Calculated properties

When GaPO4 (space group I-4) is calculated with PBE, the unit-cell volume is 187.2 Å³ and the number of formula units Z is 2.
When L12 ScPd3 is calculated with HSE12s, the unit-cell volume (Z = 1) is 62.99 Å³.
We ran r2SCAN on Y2Ir3AlSi4 (space group P-4m2) and found that its unit-cell volume (Z = 1) is 168.2 Å³.
When SrPtSi (space group P2_13) is calculated with r2SCAN, the unit-cell volume is 275.9 Å³, the number of formula units Z is 4 and the volume per atom is 22.99 Å³.
When ScPt2In (space group P4/mmm) is calculated with PET-OMAD-S (machine-learned potential), the unit-cell volume is 69.32 Å³ and the number of formula units Z is 1.
When Cd2Zn2SSe3 (space group R3m) is calculated with Stillinger-Weber (force field), the unit-cell volume (hexagonal axes) is 584.0 Å³ and the number of formula units Z is 3.
We ran PBEsol on Fe3Pt (space group R-3m) and found that its unit-cell volume (hexagonal axes, Z = 3) is 151.4 Å³.
When Sr6Bi3IBr2 (space group C2/m) is calculated with PBEsol, the unit-cell volume (24 atoms) is 896.9 Å³.